Simulation summary

* C₆H₄BClFIO₂ (P1̄): r²SCAN+rVV10 avg. Bader charge (F) -0.69 e
* MgPd₃Sn₂ (C2/m): r2SCAN meta-GGA avg. Bader charge (Mg) 1.58 e, avg. Bader charge (Pd) -0.81 e, avg. Bader charge (Sn) 0.43 e
* Mg₂In₆Ga (C2/m): r2SCAN meta-GGA avg. Bader charge (Mg) 1.45 e, avg. Bader charge (In) -0.38 e, avg. Bader charge (Ga) -0.63 e
* (H₃O)₂UF₆ (C2/m): r²SCAN+rVV10 avg. Bader charge (U) 2.84 e, avg. Bader charge (O) -1.27 e, avg. Bader charge (H) 0.70 e, avg. Bader charge (F) -0.74 e
* Ta₃PdCu (I4mm): r2SCAN meta-GGA avg. Bader charge (Ta) 0.44 e, avg. Bader charge (Pd) -0.91 e, avg. Bader charge (Cu) -0.41 e
* RbPt2Te3 (R-3m): r²SCAN+rVV10 avg. Bader charge (Rb) 0.80 e, avg. Bader charge (Pt) -0.47 e, avg. Bader charge (Te) 0.05 e
* C₄H₅EuN₂O₇S (P2₁/c): r²SCAN+rVV10 avg. Bader charge (Eu) 2.22 e, avg. Bader charge (C) 0.93 e, avg. Bader charge (O) -1.36 e, avg. Bader charge (N) -1.33 e, avg. Bader charge (H) 0.42 e, avg. Bader charge (S) 4.09 e
* RbPtO2 (Cmcm): r2SCAN meta-GGA avg. Bader charge (Rb) 0.87 e, avg. Bader charge (Pt) 1.04 e, avg. Bader charge (O) -0.96 e